| Crystal | Symmetry | System | Theory | Result |
|---|---|---|---|---|
| ZnO | F-43m | -1% biaxial strain in the (111) plane | PET-MAD-S 1.6+D3(BJ) (machine-learned potential) | E_strained − E_unstrained 1.963 meV atom⁻¹; mean biaxial stress (tension positive) -2.591 GPa |
| Sr2HfTiO6 | Amm2 | +2% biaxial strain in the (001) plane, other dimensions held | SevenNet-0 (machine-learned potential) | E_strained − E_unstrained 11.24 meV atom⁻¹; mean biaxial stress (tension positive) 6.407 GPa |
| Al3BN2P2 | P-4m2, no. 115 | +1.6% strain applied along the [001] axis | MACE-MPA-0+D3(BJ) (machine-learned potential) | E_strained − E_unstrained 1.271 meV atom⁻¹; uniaxial tensile stress (negative in compression) 2.071 GPa |
| NiB | Cmcm | +2% biaxial strain in the (001) plane | PET-MAD-S 1.6 (machine-learned potential) | E_strained − E_unstrained 8.552 meV atom⁻¹; mean biaxial stress (tension positive) 8.436 GPa |
| PbSiGe6 | Amm2, no. 38 | +0.8% strain applied along the [010] axis | PET-OMat-S (machine-learned potential) | E_strained − E_unstrained 0.448 meV atom⁻¹; uniaxial tensile stress (negative in compression) 0.679 GPa |
| PtNa2H4 | I4/mmm, no. 139 | (001) in-plane biaxial strain of +1% | r2SCAN | E_strained − E_unstrained 0.483 meV atom⁻¹; mean biaxial stress (tension positive) 0.620 GPa |
| Janus SnSSe | P3m1 | +3% biaxial strain in the (0001) plane | SevenNet-l3i5+D3(BJ) (machine-learned potential) | E_strained − E_unstrained 14.40 meV atom⁻¹; mean biaxial stress (tension positive) 2.915 GPa |
| elemental sodium (Na) | Im-3m, no. 229 | (110) in-plane biaxial strain of -1% | EAM (force field) | E_strained − E_unstrained 0.370 meV atom⁻¹; mean biaxial stress (tension positive) -0.153 GPa |